DFT results

DFT (r2SCAN) gives monoclinic Ca3RhCu (P21/m) (biaxially strained by -1.6% in the (100) plane) a longest Cu–X distance (X = first-shell neighbor) of 2.327 Å and an ε_zz (z normal to the (100) plane) of 1.822 %.